First-principles data

zinc-blende HgSe (space group F-43m) / r2SCAN+D3(BJ) / cell volume V: 234.6 Å³ / number of formula units Z: 4
rhombohedral sodium lithium calcium bromide NaLiCa2Br6 (space group R3) / PBEsol / cell volume V (hexagonal axes): 862.2 Å³ / number of formula units Z: 3
CdZnPb2Bi4 (space group I-4) / r2SCAN / cell volume V (16 atoms): 606.8 Å³
trigonal Ge5SnS5Te (space group P3m1) / BEEF-vdW / cell volume V: 314.5 Å³ / number of formula units Z: 1
cubic intermetallic NaBi3 (space group Pm-3m) / MACE-MPA-0 (machine-learned potential) / cell volume V (Z = 1): 122.2 Å³
Li2NdPb6 (space group F-43m) / r2SCAN / cell volume V: 1016 Å³ / number of formula units Z: 4
MgSnO2 (space group P42mc) / PBE / cell volume V (16 atoms): 303.4 Å³ / volume per atom: 18.96 Å³
orthorhombic rubidium silver indium arsenide Rb2AgInAs2 (space group Ibam) / r2SCAN+rVV10 / cell volume V: 684.2 Å³ / number of formula units Z: 4
Sb (space group Imma) / rev-vdW-DF2 / cell volume V: 123.6 Å³ / number of atoms in the cell: 4
rhombohedral NbKO3 (space group R3m) / PBEsol / cell volume V (hexagonal axes): 192.5 Å³ / number of formula units Z: 3
monoclinic indium aluminum nitride In3AlN4 (space group Pm) / r2SCAN / cell volume V: 113.2 Å³ / number of formula units Z: 1
monoclinic thulium molybdenum silicide Tm2Mo3Si4 (space group P21/c) / r2SCAN / cell volume V (18 atoms): 294.5 Å³
cubic rubidium lead telluride Rb2Pb2Te3 (space group I213) / r2SCAN+rVV10 / cell volume V (Z = 4): 1076 Å³ / volume per atom: 38.44 Å³
α-Fe2O3 (space group R-3c) / r2SCAN / cell volume V (hexagonal axes): 298.8 Å³ / number of formula units Z: 6
hexagonal tin tungsten sulfide SnWS4 (space group P-6m2) / LDA / cell volume V: 113.2 Å³ / number of atoms in the cell: 6
rhombohedral yttrium aluminum oxide YAlO3 (space group R-3c) / PBE / cell volume V (hexagonal axes): 311.9 Å³ / number of atoms in the cell: 30